Calculated properties

## NiRh2B (space group Pnma, orthorhombic)
r²SCAN results
E above hull: 21 meV/atom
energy of cohesion: 5.65 eV per atom
electronic density of states at the Fermi level N(E_F): 0.63 per eV per atom
unrenormalized Sommerfeld coefficient γ_0: 5.96 mJ/(mol K²)
volumetric mass density: 10.03 g/cm3